Simulation summary

Task: estimate the r2SCAN+rVV10 result for Bi₂PoSe₂ in R3m.
Answer: unit cell volume (hexagonal axes) 469.5 Å³ and number of formula units Z 3

Q: What does OFR2 give for HfTaNbIr in F4̄3m?
A: The cell volume V (16 atoms) is 271.7 Å³ and the volume per atom is 16.98 Å³.

Task: estimate the PET-OMAD-S+D3(BJ) (machine-learned potential) result for WCl6 in R-3.
Answer: unit cell volume (hexagonal axes, 21 atoms) 491.0 Å³ and volume per atom 23.38 Å³

Q: What does r2SCAN+U give for CaCu₂V₂O₈ in P2₁/c?
A: The volume of the conventional unit cell is 675.0 Å³ and the number of formula units Z is 4.

Task: estimate the r2SCAN+rVV10 result for Pb₂SeS in R3̄m.
Answer: cell volume V (hexagonal axes, 12 atoms) 330.8 Å³

Q: What does HSE06 give for Fe₂O₃ in C2/m?
A: The unit-cell volume is 236.4 Å³ and the number of atoms in the cell is 20.

Q: What does PBEsol give for Ga₄AlInN₄SbP in Cm?
A: The unit-cell volume (24 atoms) is 362.2 Å³.

Task: estimate the LDA result for LaN2 in Fm-3m.
Answer: unit cell volume (Z = 4) 185.4 Å³ and volume per atom 15.45 Å³

Q: What does HSE06 give for Ca₂LaRuO₆ in P1̄ (remark: not the ground state)?
A: The cell volume (Z = 1) is 138.0 Å³.

Task: estimate the r2SCAN+U result for calcium-ferrite-type NaCr₂O₄.
Answer: cell volume (Z = 4) 273.0 Å³

Task: estimate the PET-OMat-S (machine-learned potential) result for Co9Pd in Amm2.
Answer: volume of the conventional unit cell (20 atoms) 226.4 Å³

Q: What does PET-OMAD-S (machine-learned potential) give for WVN₂ in Pmm2?
A: The unit-cell volume is 37.12 Å³, the number of atoms in the cell is 4 and the volume per atom is 9.279 Å³.

Q: What does r2SCAN+rVV10 give for PdCuPb in P6₃/mmc?
A: The cell volume V is 101.6 Å³ and the number of formula units Z is 2.

Q: What does r2SCAN give for Ba4CaAu2O8 in I4/mmm?
A: The unit cell volume is 501.0 Å³, the number of formula units Z is 2 and the volume per atom is 16.70 Å³.

Task: estimate the r2SCAN+SOC result for NbW7 in P4/mmm.
Answer: cell volume V 129.0 Å³, number of formula units Z 1 and volume per atom 16.12 Å³

Task: estimate the AM05 result for Au₂CuSn₄ in R3̄m.
Answer: unit cell volume (hexagonal axes) 466.4 Å³, number of atoms in the cell 21 and volume per atom 22.21 Å³

Task: estimate the r2SCAN result for SrZr₃N₄ in I4/mmm.
Answer: unit-cell volume (Z = 2) 210.9 Å³

Q: What does PBEsol give for InGaAl₂Sb₄ in R3m?
A: The cell volume V (hexagonal axes) is 730.0 Å³ and the number of formula units Z is 3.

Task: estimate the r2SCAN result for MgF2 in P-31m.
Answer: cell volume V (Z = 3) 95.94 Å³

Q: What does r2SCAN+D3(BJ)-ATM give for BeCdSeTe in Pmm2?
A: The cell volume V is 100.3 Å³ and the number of formula units Z is 1.

Task: estimate the r2SCAN result for SrZrGe2O7 in P21/c.
Answer: unit cell volume 627.0 Å³ and number of formula units Z 4

Q: What does MACE-MPA-0 (machine-learned potential) give for Ti3Pd2PtIn3 in P-62m?
A: The volume of the unit cell is 161.0 Å³ and the number of formula units Z is 1.

Task: estimate the r2SCAN result for Rb2TiBr6 in I4/m.
Answer: volume of the conventional unit cell (Z = 2) 589.0 Å³

Q: What does PBE give for Cu2Sb-type Mn₂Sb?
A: The unit cell volume is 99.31 Å³ and the number of atoms in the cell is 6.